Computed values

compound	space group	theory	result
monoclinic ordered Sn0.5Ge0.25Si0.25O2	C2/m	DFT (PBE)	unit cell volume 256.2 Å³; number of atoms in the cell 24
monoclinic CsIBr6	C2/m	r2SCAN meta-GGA	unit cell volume (16 atoms) 658.2 Å³; volume per atom 41.14 Å³
HfZr2N3	Cmcm	DFT (PBEsol)	unit cell volume 279.6 Å³; number of formula units Z 4
tetragonal AgAl	P4_2/mmc	DFT-LDA	unit cell volume (8 atoms) 125.5 Å³; volume per atom 15.69 Å³
orthorhombic LiCuAg3Zn4	Imm2	r2SCAN meta-GGA	unit cell volume (18 atoms) 264.2 Å³
InB4N3P2	Imm2	MS0	unit cell volume 201.6 Å³; number of formula units Z 2; volume per atom 10.08 Å³
monoclinic Sr4In	P2_1/c	r2SCAN meta-GGA	unit cell volume 956.6 Å³; number of formula units Z 4
beta-Zr	Im-3m	revTPSS	unit cell volume (2 atoms) 44.52 Å³
tetragonal PbSnSSe	P4/mmm	SevenNet-l3i5 (machine-learned potential)	unit cell volume (4 atoms) 110.1 Å³; volume per atom 27.53 Å³
cubic ZrCo2Zn	Fm-3m	TM	unit cell volume (16 atoms) 212.2 Å³
trigonal InBNSb	P3m1	vdW-DF-C09	unit cell volume (Z = 1) 70.11 Å³
Ba3Ga4O9	R-3m	r2SCAN meta-GGA	unit cell volume (hexagonal axes, Z = 3) 610.6 Å³
tetragonal InAuO	P4/mmm	DFT (PBEsol)	unit cell volume (Z = 1) 51.31 Å³; volume per atom 17.10 Å³
trigonal ordered Cd0.5Mg0.5Se0.25Te0.75	P3m1	r2SCAN meta-GGA	unit cell volume 261.3 Å³; number of atoms in the cell 8
hexagonal CeNi3B2	P6/mmm	r2SCAN meta-GGA	unit cell volume 67.92 Å³; number of atoms in the cell 6; volume per atom 11.32 Å³
Zr2Ti4Ga3C3	C2/c	r2SCAN meta-GGA	unit cell volume (Z = 4) 689.8 Å³
monoclinic SrCr3(P2O7)2	P2_1/c	r²SCAN+U	unit cell volume (Z = 2) 546.0 Å³
monoclinic ordered Cs0.75Rb0.25Te	Pm	r²SCAN+rVV10	unit cell volume (8 atoms) 341.0 Å³
NaCuZrS3	Pnma	r2SCAN meta-GGA	unit cell volume (Z = 4) 480.5 Å³; volume per atom 20.02 Å³
monoclinic Zr2As4O13F2	C2	r²SCAN+rVV10	unit cell volume (42 atoms) 667.0 Å³
tetragonal TaZrCrRu	P4mm	r2SCAN meta-GGA	unit cell volume (Z = 1) 64.68 Å³
BaMg2LaCo	P4/mmm	SevenNet-l3i5 (machine-learned potential)	unit cell volume (5 atoms) 147.6 Å³
hexagonal LaIrGe	P6_3/mmc	r2SCAN meta-GGA	unit cell volume (6 atoms) 135.1 Å³
rock-salt ZnO	Fm-3m	RPBE	unit cell volume (Z = 4) 84.44 Å³